r2SCAN meta-GGA run on Nb1 Pt2 Sc1 Sn2 (space group Pmn2_1, #31) finished: elastic modulus c44 = 74.5 GPa, elastic modulus c55 = 74.4 GPa, elastic modulus c66 = 55.2 GPa
r2SCAN meta-GGA run on B3 Fe1 Mn1 (space group Cmcm, #63) finished: elastic modulus c11 = 337 GPa, elastic modulus c12 = 117 GPa, elastic modulus c13 = 108 GPa, elastic modulus c22 = 499 GPa, elastic modulus c23 = 120 GPa, elastic modulus c33 = 521 GPa